When ThCo2As2 (P4/nmm) is calculated with r²SCAN, the DOS at the Fermi level (SOC included) is 0.32 per eV per atom.

We ran r2SCAN+rVV10 with HSE06 band edges on Br incorporated on the Se sublattice (Br_{Se}) in Y2Se3 (Fddd, #70) (lattice site 16e (0.37, 0.12, 0.12), growth environment where the defect forms most readily) and found that its E_form (EF at midgap) is -0.58 eV.

When Ti2CTe2 (P-3m1, #164) is calculated with r2SCAN+rVV10, the interband contribution to ε2 at 0.5 eV is 24, the interband contribution to ε2 at 0.75 eV is 28, the interband contribution to ε2 at 1 eV is 44, the interband contribution to ε2 at 1.25 eV is 31, the interband contribution to ε2 at 1.5 eV is 6.9 and the interband contribution to ε2 at 2 eV is 13.

We ran r²SCAN on ordered NiAs0.5P0.5 (P21/c, #14) and found that its E_f is -0.37 eV/atom.

When a chemically disordered alloy of SrMo0.5Fe0.5O3 (Pm-3m, #221) is calculated with HSE, the computed electronic band gap is 1.22 eV. As measured, undoped SrMo0.5Fe0.5O3 (double perovskite, P4/mmm) has a band gap of 0 eV (metallic, no gap).

We ran HSE on a F–In defect pair (F_{O}–In_{Hf}) in m-HfO2 (remark: the host may rearrange around In_Hf(+1)) and found that its pairing energy (Fermi level at the host's own trapped hole's level, energy cost of separating the pair) is 0.06 eV.

When Sb3Te2 (R-3m, #166) is calculated with rev-vdW-DF2, the total magnetic moment per atom is 0.00 μB/atom.

When Nb2Cr2C3 (C2/m) is calculated with r²SCAN, the DOS at the Fermi level is 0.30 per eV per atom.

We ran PET-OMat-S (machine-learned potential) on Co incorporated on the Mn sublattice (Co_{Mn}) in Li2MnBr5 (Cm, #8) (substituted fraction x = 1/4) and found that its substitutional energy is 1.85 eV.

We ran GGA-PBEsol on Sc2S2Te (Immm, #71) (+1.5% isotropic strain within the (100) plane) and found that its min. optical phonon freq. at Γ (imag. as negative) is 48.93 cm^-1.

We ran r²SCAN on Ag6InO8(NO3) (Fmm2) and found that its volume dependence of the magnetic moment, ∂ln m/∂ln V is -0.07.

When TlZnSbF6 (P3, #143) is calculated with r²SCAN, the distance between the nearest zinc and fluorine atoms is 1.97 Å, the distance between the nearest antimony and fluorine atoms is 2.05 Å and the distance between the nearest thallium and fluorine atoms is 2.65 Å.

When La2Cu (P-3m1) is calculated with GGA-PBEsol (remark: without LO-TO splitting), the highest-frequency Γ mode without LO–TO splitting is 142 cm^-1.

We ran r²SCAN on Ba2Au3In6 (P-62m, #189) and found that its L* value is 79, its a* is 0.00, its color parameter b* is -1 and its chroma C* is 1.

We ran r²SCAN on spinel Y2MgS4 (Fd-3m) (at 300 K) and found that its percentage ratio of third-order to harmonic forces under classical thermal sampling is 19, its percent of heat-carrying phonon scattering due to four-phonon processes is 7 and its tunnelling contribution as a percentage of thermal conductivity is 3.

When SnReF6 (Fm-3m, #225) is calculated with r²SCAN, the average QTAIM atomic volume of Sn is 20.3 Å^3, the average QTAIM atomic volume of Re is 11.8 Å^3 and the average QTAIM atomic volume of F is 16.8 Å^3.

We ran r²SCAN on Li2PbUSe4 (P2/m, #10) and found that its electron effective mass is 4.50 m_e.

When Ge3Bi2S6 (R3m, #160) (external pressure of 0.5 GPa) is calculated with LAK, the computed electronic band gap is 0.00 eV.

We ran r²SCAN on CsCu3O2 (P-3m1, #164) and found that its electron effective mass in the ab plane is 0.94 m_e and its electron effective mass along the c axis is 3.8 m_e.

We ran r2SCAN+rVV10 on AsS2 (C2) (at 300 K) and found that its phonon thermal conductivity in the a direction inside one 100 nm grain is 1.8 W m-1 K-1, its b-axis lattice thermal conductivity of a single 100 nm grain is 1.2 W m-1 K-1 and its intragrain lattice thermal conductivity along c for a grain size of 100 nm is 0.76 W m-1 K-1.

We ran GGA-PBEsol on Rb2KIrO6 (Fm-3m, #225) and found that its E_f is -1.06 eV/atom.

When YS (P63/mmc) (started as NiAs type) is calculated with PET-OMat-S (machine-learned potential), the total energy with respect to the NaCl-type structure is 111.0 meV/atom.

We ran r²SCAN on CrPd2Si3 (Pmc21) and found that its DOS at the Fermi level is 0.19 per eV per atom.

When Na8UO6 (R-3) (at 300 K) is calculated with r2SCAN+rVV10, the median mean free path (MFP) of heat-conducting phonons is 50 nm, the κ-weighted median phonon speed is 2.8 km s⁻¹ and the median lifetime of heat-carrying phonons is 13 ps.